| formula | symmetry | method | remark | result |
|---|---|---|---|---|
| C15 Os2Np | - | MACE-MPA-0 (machine-learned potential) | - | unit-cell volume (24 atoms) 425.9 Å³ |
| BeCs4As2 | R-3m | DFT (r2SCAN) | - | unit cell volume (hexagonal axes, 21 atoms) 913.0 Å³; volume per atom 43.47 Å³ |
| MnFe2Ni3 | C2/m | DFT-PBEsol | doubtful | volume of the conventional unit cell (12 atoms) 127.9 Å³ |
| CoCl2 | I-42d | r²SCAN+rVV10 | - | volume of the conventional unit cell 283.8 Å³; number of atoms in the cell 12; volume per atom 23.65 Å³ |
| CoSbP2O8 | P-1 | r²SCAN+U | - | unit cell volume (Z = 4) 594.7 Å³ |
| AlY2BN4 | Cm | PET-OMAD-S (machine-learned potential) | - | unit-cell volume (Z = 2) 206.7 Å³; volume per atom 12.92 Å³ |
| As4S5 | P21/m | HSE06+D3 | - | conventional cell volume (Z = 2) 485.9 Å³ |
| HfZrZnGa | F222 | SOGGA | - | volume of the unit cell (16 atoms) 280.9 Å³ |
| Sn3S2Se4 | P3m1 | r²SCAN+D3(BJ) | - | volume of the conventional unit cell 226.4 Å³; number of formula units Z 1 |
| Sr4MgSiTe2Se | P4/nmm | r²SCAN+rVV10 | - | volume of the unit cell 574.7 Å³; number of atoms in the cell 18; volume per atom 31.93 Å³ |
| Al12Ba3S20 | Pm | DFT (r2SCAN) | - | unit cell volume 1626 Å³; number of atoms in the cell 70 |
| Cs2BeAlTiO8As | Pc | hybrid DFT (HSE06) | - | unit cell volume (28 atoms) 474.0 Å³; volume per atom 16.93 Å³ |
| AlTi2Zr3Si2N | Cmcm | DFT (r2SCAN) | - | unit cell volume (Z = 4) 577.1 Å³ |
| WInN3 | Pmc21 | DFT-PBEsol | - | conventional cell volume (10 atoms) 123.2 Å³ |
| Zn2Ca3SrN2As2 | Pm | DFT-PBEsol | - | conventional cell volume 199.8 Å³; number of formula units Z 1 |
| cubic SnSrO3 | Pm-3m | DFT (r2SCAN) | - | conventional cell volume (5 atoms) 67.08 Å³; volume per atom 13.42 Å³ |